First-principles data

TiTaAg2 (P-6m2) was studied in DFT-PBEsol, where its V/N equals 16.8 A^3/atom.

AgVO3 (R32) was studied in DFT-PBE, where its magnetic moment per atom equals 0.00 Bohr magnetons per atom.

Within DFT-r2SCAN, LaBiTe3 (C2/m) is found to have a high-frequency relative permittivity of 11.69.

GaGeP (Pmn2_1, no. 31) was studied in DFT-r2SCAN, where its conduction-band effective mass equals 0.23 mₑ.